Calculated properties

Y3MgN (Pm-3m) | r2SCAN | volume of the conventional unit cell 116.2 Å³ | number of formula units Z 1
LuFCl2 (C2/c) | PBEsol | volume of the conventional unit cell 305.2 Å³ | number of atoms in the cell 16 | volume per atom 19.08 Å³
HgF (I4/mmm) | HSE06+D3 | volume of the conventional unit cell 153.8 Å³ | number of atoms in the cell 8
TiRuPtAl (P4mm) | r2SCAN | volume of the conventional unit cell 57.74 Å³ | number of formula units Z 1 | volume per atom 14.44 Å³
U8TiSb8Te7 (I4mm) | r²SCAN+rVV10 | volume of the conventional unit cell 1386 Å³ | number of atoms in the cell 48 | volume per atom 28.88 Å³
Li4ZnCd3As4 (P-43m) | PBE | volume of the conventional unit cell 244.0 Å³ | number of formula units Z 1
ReGa3 (Cmmm) | r2SCAN | volume of the conventional unit cell 592.6 Å³ | number of formula units Z 8 | volume per atom 18.52 Å³
Ce3HfO8 (Pm-3m) | PBE | volume of the conventional unit cell 155.1 Å³ | number of formula units Z 1
AgRe8Te8Se8Cl31 (P1) | HSE06+D3 | volume of the conventional unit cell 1462 Å³ | number of atoms in the cell 56
InAlS3 (R3c) | PBE | volume of the conventional unit cell (hexagonal axes, Z = 6) 597.4 Å³ | volume per atom 19.91 Å³
Tl3Pm2AcTe6 (C2/m) | r²SCAN+rVV10 | volume of the conventional unit cell 884.6 Å³ | number of formula units Z 2
cassiterite (SnO2) | SevenNet-l3i5 (machine-learned potential) | volume of the conventional unit cell (Z = 2) 75.66 Å³
DyNiGe2 (Cmcm) | r2SCAN | volume of the conventional unit cell (Z = 4) 279.2 Å³
La4Ir2Zn (Cm) | r2SCAN | volume of the conventional unit cell (28 atoms) 806.7 Å³
BaTl2Se4 (Cccm) | rev-vdW-DF2 | volume of the conventional unit cell 931.7 Å³ | number of formula units Z 4
RbAgH2I4 (I222) | r²SCAN+D4 | volume of the conventional unit cell (Z = 2) 539.9 Å³
Ca2AuO2I (R-3m) | PET-MAD-S 1.6+D3(BJ) (machine-learned potential) | volume of the conventional unit cell (hexagonal axes) 380.6 Å³ | number of atoms in the cell 18 | volume per atom 21.15 Å³
InCr2Te4 (Fd-3m) | r2SCAN | volume of the conventional unit cell 1645 Å³ | number of atoms in the cell 56
Pb6Te3SeS2 (Pmmm) | LDA | volume of the conventional unit cell (Z = 1) 344.4 Å³
Co5Ni3Cu2 (Amm2) | SevenNet-l3i5 (machine-learned potential) | volume of the conventional unit cell 220.4 Å³ | number of atoms in the cell 20
Pd3P2S8 (P-3m1) | PBE+D3(BJ) | volume of the conventional unit cell (13 atoms) 289.8 Å³
4H-CdBr2 | r²SCAN+rVV10 | volume of the conventional unit cell (Z = 2) 172.4 Å³ | volume per atom 28.74 Å³
Ba3Sr3Sc2Ir2O12 (R32) | r2SCAN | volume of the conventional unit cell (hexagonal axes) 966.2 Å³ | number of formula units Z 3
SrMg2N2 (P-3m1) | r²SCAN0 | volume of the conventional unit cell (5 atoms) 70.55 Å³
corundum-type Ti2O3 (R-3c) | r2SCAN | volume of the conventional unit cell (hexagonal axes) 309.3 Å³ | number of atoms in the cell 30
Cd4S2SeTe (P3m1) | PBE | volume of the conventional unit cell 235.4 Å³ | number of atoms in the cell 8
TiZrS4 (P-3m1) | CHGNet 0.3.0+D3(BJ) (machine-learned potential) | volume of the conventional unit cell (12 atoms) 245.7 Å³
Li3As (P63/mmc) | vdW-DF2 | volume of the conventional unit cell 136.7 Å³ | number of formula units Z 2
TiV5Pd3 (Fmm2) | MACE-MPA-0 (machine-learned potential) (remark: doubtful: it relaxed to a cell whose proportions differ from the given one's by over 8%) | volume of the conventional unit cell 521.6 Å³ | number of atoms in the cell 36
Ba2TbNbO6 (I4/m) | HSEsol | volume of the conventional unit cell (20 atoms) 294.6 Å³
AlMo2N5 (P-1) | r2SCAN | volume of the conventional unit cell (Z = 10) 1092 Å³
CsCuTe4 (P212121) | r²SCAN+rVV10 | volume of the conventional unit cell 841.4 Å³ | number of atoms in the cell 24